Simulation summary

Formula, Symmetry, Method, Remark, Result
WSiC2, P-4m2, revPBE, doubtful: it includes the strain energy of another functional's geometry, heat of formation 0.44 eV atom⁻¹
TaSiC2, P3m1, PET-OMAD-S (machine-learned potential), -, heat of formation 0.08 eV atom⁻¹
BeZnSeTe, R3m, DFT (PBEsol), -, a 3.976 Å; unit cell dimension c 19.42 Å; mass density 5.263 g/cm3; mean nearest-neighbour distance 2.324 Å; shortest Zn–neighbor distance in the first coordination shell 2.443 Å; first-shell Zn bond distance (max.) 2.618 Å
Li2ZnO2, P3221, r2SCAN meta-GGA, -, mass density 3.99 g/cm3; E_compound − E_competing phases 65 meV/atom; cohesive energy E_c 3.86 eV atom⁻¹